Simulation summary

[r2SCAN] Rb2Li2ZrS4 (C2/m, No. 12): cell volume (18 atoms) = 412.0 Å³
[PBE] Sc2In4AlGaN8 (Amm2, No. 38) (remark: doubtful: the cells may differ in a second way, such as a distortion that only some of them made, so their differences needn't come from the stated change): cell volume V (32 atoms) = 382.1 Å³
[PBEsol] Sr3O2S (P-3m1, No. 164): cell volume = 118.9 Å³, number of formula units Z = 1
[HSE06] CsZnSb (P-6m2, No. 187): conventional cell volume (3 atoms) = 110.9 Å³, volume per atom = 36.96 Å³
[PBEsol] CsK3S2 (P-4m2, No. 115): unit-cell volume = 214.7 Å³, number of formula units Z = 1
[r2SCAN+rVV10] C8H9BF5NS (P-1, No. 2): unit cell volume (Z = 2) = 491.0 Å³
[PBE] Ta4Cu3Al3Si2 (Amm2, No. 38): unit cell volume = 345.1 Å³, number of formula units Z = 2, volume per atom = 14.38 Å³
[HSE06] Au3GaAlSb5 (R3m, No. 160): cell volume (hexagonal axes, 30 atoms) = 872.6 Å³
[Stillinger-Weber (force field)] CdZnSeTe (R3m, No. 160): cell volume (hexagonal axes) = 334.0 Å³, number of formula units Z = 3
[PBE+D3] SrPb (Cmcm, No. 63): unit cell volume (Z = 4) = 294.4 Å³, volume per atom = 36.80 Å³
[PET-OMat-S (machine-learned potential)] W2MoSi6 (Fmmm): unit-cell volume = 491.2 Å³, number of atoms in the cell = 36
[r2SCAN0] TbVO4 (I41/amd): cell volume V = 317.3 Å³, number of atoms in the cell = 24